MoFe₁₄Si (space group #65) by DFT-r2SCAN → electric field gradient V_zz at Mo 5.52 ×10²¹ V/m², molybdenum electric field gradient (EFG) asymmetry parameter 0.45, absolute value of eQV_zz/h at the molybdenum nucleus 2.94 MHz, frequency of the uppermost Mo NQR line 0.849 MHz, electric field gradient V_zz at Si -1.08 ×10²¹ V/m², silicon electric field gradient (EFG) asymmetry parameter 0.67
PdPt₃Ge₄ (space group #6) by DFT-r2SCAN → electric field gradient V_zz at Pd 2.75 ×10²¹ V/m², palladium electric field gradient (EFG) asymmetry parameter 0.74, absolute value of eQV_zz/h at the palladium nucleus 43.9 MHz, frequency of the uppermost Pd NQR line 12.1 MHz
KPbBrF₂ (space group #63) by DFT-r2SCAN → electric field gradient V_zz at K 1.00 ×10²¹ V/m², potassium electric field gradient (EFG) asymmetry parameter 0.33, absolute value of eQV_zz/h at the potassium nucleus 1.46 MHz, frequency of the uppermost K NQR line 0.740 MHz, electric field gradient V_zz at Pb -9.27 ×10²¹ V/m², lead electric field gradient (EFG) asymmetry parameter 0.74
ZrSnBi (space group #129) by r2SCAN+rVV10 → electric field gradient V_zz at Zr -2.00 ×10²¹ V/m², zirconium electric field gradient (EFG) asymmetry parameter 0.00, absolute value of eQV_zz/h at the zirconium nucleus 8.52 MHz, frequency of the uppermost Zr NQR line 2.56 MHz, electric field gradient V_zz at Sn -21.8 ×10²¹ V/m², tin electric field gradient (EFG) asymmetry parameter 0.00
tetragonal Na₃PS₄ by DFT-r2SCAN → electric field gradient V_zz at P 0.083 ×10²¹ V/m², phosphorus electric field gradient (EFG) asymmetry parameter 0.00, electric field gradient V_zz at S 19.5 ×10²¹ V/m², sulfur electric field gradient (EFG) asymmetry parameter 0.08, absolute value of eQV_zz/h at the sulfur nucleus 32.7 MHz, frequency of the uppermost S NQR line 16.4 MHz
Bi₂FeSbO₈ (space group #65) by r2SCAN+U → electric field gradient V_zz at Bi 6.06 ×10²¹ V/m², bismuth electric field gradient (EFG) asymmetry parameter 0.93, absolute value of eQV_zz/h at the bismuth nucleus 61.8 MHz, frequency of the uppermost Bi NQR line 9.54 MHz, electric field gradient V_zz at Fe 9.20 ×10²¹ V/m², iron electric field gradient (EFG) asymmetry parameter 0.85
Ca5Pd2Bi (space group I4/mcm) by DFT-r2SCAN → electric field gradient V_zz at Pd -5.96 ×10²¹ V/m², palladium electric field gradient (EFG) asymmetry parameter 0.56, absolute value of eQV_zz/h at the palladium nucleus 95.1 MHz, frequency of the uppermost Pd NQR line 27.1 MHz, electric field gradient V_zz at Bi 6.28 ×10²¹ V/m², bismuth electric field gradient (EFG) asymmetry parameter 0.00
Ba₂FeInO₅ (space group #74) by r2SCAN+U → electric field gradient V_zz at Ba 10.2 ×10²¹ V/m², barium electric field gradient (EFG) asymmetry parameter 0.73, absolute value of eQV_zz/h at the barium nucleus 58.2 MHz, frequency of the uppermost Ba NQR line 31.6 MHz, electric field gradient V_zz at Fe -8.07 ×10²¹ V/m², iron electric field gradient (EFG) asymmetry parameter 0.09
AgMg₂AlTe₄ (space group #121) by r2SCAN+rVV10 → electric field gradient V_zz at Ag 3.01 ×10²¹ V/m², silver electric field gradient (EFG) asymmetry parameter 0.00, electric field gradient V_zz at Mg -0.021 ×10²¹ V/m², magnesium electric field gradient (EFG) asymmetry parameter 0.00, absolute value of eQV_zz/h at the magnesium nucleus 0.099 MHz, frequency of the uppermost Mg NQR line 0.030 MHz
ZrCu6Al6 (space group Immm) by DFT-r2SCAN → electric field gradient V_zz at Zr -1.02 ×10²¹ V/m², zirconium electric field gradient (EFG) asymmetry parameter 0.36, absolute value of eQV_zz/h at the zirconium nucleus 4.35 MHz, frequency of the uppermost Zr NQR line 1.28 MHz
LaMgSn₆ (space group #123) by DFT-r2SCAN → electric field gradient V_zz at La 3.25 ×10²¹ V/m², lanthanum electric field gradient (EFG) asymmetry parameter 0.00, absolute value of eQV_zz/h at the lanthanum nucleus 16.2 MHz, frequency of the uppermost La NQR line 3.47 MHz, electric field gradient V_zz at Mg 0.03 ×10²¹ V/m²
Pd4Ag4Au5 (space group I4/m) by DFT-r2SCAN → electric field gradient V_zz at Pd 1.18 ×10²¹ V/m², palladium electric field gradient (EFG) asymmetry parameter 0.16, absolute value of eQV_zz/h at the palladium nucleus 18.8 MHz, frequency of the uppermost Pd NQR line 5.60 MHz, electric field gradient V_zz at Ag -1.32 ×10²¹ V/m²
KLiO (space group #64) by DFT-r2SCAN → electric field gradient V_zz at K 0.84 ×10²¹ V/m², potassium electric field gradient (EFG) asymmetry parameter 0.52, absolute value of eQV_zz/h at the potassium nucleus 1.22 MHz, frequency of the uppermost K NQR line 0.636 MHz, electric field gradient V_zz at Li 0.63 ×10²¹ V/m², lithium electric field gradient (EFG) asymmetry parameter 0.30
Na₂(UO₂)₃(P₂O₇)₂ (space group #2) by DFT-r2SCAN → electric field gradient V_zz at Na 0.52 ×10²¹ V/m², sodium electric field gradient (EFG) asymmetry parameter 0.90, absolute value of eQV_zz/h at the sodium nucleus 1.31 MHz, frequency of the uppermost Na NQR line 0.738 MHz
La2Cu5Al12 (space group R-3m) by DFT-r2SCAN → electric field gradient V_zz at La -2.00 ×10²¹ V/m², lanthanum electric field gradient (EFG) asymmetry parameter 0.00, absolute value of eQV_zz/h at the lanthanum nucleus 9.95 MHz, frequency of the uppermost La NQR line 2.13 MHz
Ac₂VN₃ (space group #15) by DFT-r2SCAN → electric field gradient V_zz at V -3.38 ×10²¹ V/m², vanadium electric field gradient (EFG) asymmetry parameter 0.58, absolute value of eQV_zz/h at the vanadium nucleus 4.25 MHz, frequency of the uppermost V NQR line 0.878 MHz
Al₃AsSe₃ (space group #8) by r2SCAN+rVV10 → electric field gradient V_zz at As 2.78 ×10²¹ V/m², arsenic electric field gradient (EFG) asymmetry parameter 0.94, absolute value of eQV_zz/h at the arsenic nucleus 20.9 MHz, frequency of the uppermost As NQR line 11.9 MHz
NaSrYBr₆ (space group #163) by r2SCAN+rVV10 → electric field gradient V_zz at Na 0.098 ×10²¹ V/m², sodium electric field gradient (EFG) asymmetry parameter 0.00, absolute value of eQV_zz/h at the sodium nucleus 0.248 MHz, frequency of the uppermost Na NQR line 0.124 MHz, electric field gradient V_zz at Sr 1.95 ×10²¹ V/m², strontium electric field gradient (EFG) asymmetry parameter 0.00
V₃Mo₂Mn (space group #65) by DFT-r2SCAN → electric field gradient V_zz at Mn -0.99 ×10²¹ V/m², manganese electric field gradient (EFG) asymmetry parameter 0.00, absolute value of eQV_zz/h at the manganese nucleus 7.89 MHz, frequency of the uppermost Mn NQR line 2.37 MHz
SrRh₂SnAs (space group #129) by DFT-r2SCAN → electric field gradient V_zz at As -5.07 ×10²¹ V/m², arsenic electric field gradient (EFG) asymmetry parameter 0.00, absolute value of eQV_zz/h at the arsenic nucleus 38.1 MHz, frequency of the uppermost As NQR line 19.1 MHz
Ba₂PdAu (space group #123) by DFT-r2SCAN → electric field gradient V_zz at Ba -0.06 ×10²¹ V/m², barium electric field gradient (EFG) asymmetry parameter 0.00, absolute value of eQV_zz/h at the barium nucleus 0.338 MHz, frequency of the uppermost Ba NQR line 0.169 MHz, electric field gradient V_zz at Pd 0.40 ×10²¹ V/m², palladium electric field gradient (EFG) asymmetry parameter 0.00
EuPt4In (space group F-43m) by DFT-r2SCAN → electric field gradient V_zz at Eu 0.00 ×10²¹ V/m², electric field gradient V_zz at In 0.00 ×10²¹ V/m²
LaCrF₆ (space group #166) by r2SCAN+U → electric field gradient V_zz at La 7.68 ×10²¹ V/m², lanthanum electric field gradient (EFG) asymmetry parameter 0.01, absolute value of eQV_zz/h at the lanthanum nucleus 38.3 MHz, frequency of the uppermost La NQR line 8.20 MHz, electric field gradient V_zz at Cr -1.02 ×10²¹ V/m², chromium electric field gradient (EFG) asymmetry parameter 0.00
ordered Mg₀.₅Hg₀.₅Te (space group #115) by r2SCAN+rVV10 → electric field gradient V_zz at Mg 0.199 ×10²¹ V/m², magnesium electric field gradient (EFG) asymmetry parameter 0.00, absolute value of eQV_zz/h at the magnesium nucleus 0.957 MHz, frequency of the uppermost Mg NQR line 0.287 MHz, electric field gradient V_zz at Te -18.2 ×10²¹ V/m², tellurium electric field gradient (EFG) asymmetry parameter 0.94
ScCoSn₂ (space group #63) by DFT-r2SCAN → electric field gradient V_zz at Sc -1.82 ×10²¹ V/m², scandium electric field gradient (EFG) asymmetry parameter 0.76, absolute value of eQV_zz/h at the scandium nucleus 9.70 MHz, frequency of the uppermost Sc NQR line 1.95 MHz, electric field gradient V_zz at Co -3.95 ×10²¹ V/m², cobalt electric field gradient (EFG) asymmetry parameter 0.98
Ti₅FeIr₆ (space group #71) by DFT-r2SCAN → electric field gradient V_zz at Fe 5.25 ×10²¹ V/m², iron electric field gradient (EFG) asymmetry parameter 0.09
Ca₂Rh₂Sn (space group #71) by DFT-r2SCAN → electric field gradient V_zz at Sn 21.2 ×10²¹ V/m², tin electric field gradient (EFG) asymmetry parameter 0.42
Be(NH3)2Cl2 (space group P21/c) by r2SCAN+rVV10 → electric field gradient V_zz at Be -0.39 ×10²¹ V/m², beryllium electric field gradient (EFG) asymmetry parameter 0.82, absolute value of eQV_zz/h at the beryllium nucleus 0.504 MHz, frequency of the uppermost Be NQR line 0.279 MHz
Ag2GaS3 (space group Cc) by DFT-r2SCAN → electric field gradient V_zz at Ga -2.55 ×10²¹ V/m², gallium electric field gradient (EFG) asymmetry parameter 0.72, absolute value of eQV_zz/h at the gallium nucleus 10.5 MHz, frequency of the uppermost Ga NQR line 5.71 MHz
Hf₃Ti₃CoTe₂ (space group #189) by DFT-r2SCAN → electric field gradient V_zz at Hf -13.7 ×10²¹ V/m², hafnium electric field gradient (EFG) asymmetry parameter 0.61, absolute value of eQV_zz/h at the hafnium nucleus 1115 MHz, frequency of the uppermost Hf NQR line 230 MHz, electric field gradient V_zz at Ti -4.83 ×10²¹ V/m², titanium electric field gradient (EFG) asymmetry parameter 0.88
La2Te (space group I4/mmm) by r2SCAN+rVV10 → electric field gradient V_zz at Te 1.54 ×10²¹ V/m², tellurium electric field gradient (EFG) asymmetry parameter 0.00
NdIrH₆ (space group #166) by DFT-r2SCAN → electric field gradient V_zz at H 1.22 ×10²¹ V/m², hydrogen electric field gradient (EFG) asymmetry parameter 0.27, absolute value of eQV_zz/h at the hydrogen nucleus 0.085 MHz, frequency of the uppermost H NQR line 0.069 MHz